Calculated properties

With r²SCAN+rVV10, we obtain for the (100) surface of Zn2BeO3 [Imm2, #44] a surface EA (semi-local DFT) of 3.86 eV and a surface IE (semilocal DFT) of 6.15 eV.

Calculations on the (001) surface of Rb2NiO2 [I4/mmm, #139] with r²SCAN+rVV10 (remark: about 1.0 eV more on a face of like energy) yield a surface EA (semi-local DFT) of 1.26 eV and a surface IE (semilocal DFT) of 3.27 eV.

With r²SCAN+rVV10, we obtain for the (0001) surface of Ga3AlO6 [R-3, #148] a surface EA (semi-local DFT) of 2.69 eV and a surface IE (semilocal DFT) of 6.93 eV.

Calculations on the (110) surface of Nd3AlSe6 [Cmc2_1, #36] with r²SCAN+rVV10 (remark: 4f levels left out) yield a surface EA (semi-local DFT) of 3.78 eV and a surface IE (semilocal DFT) of 5.78 eV.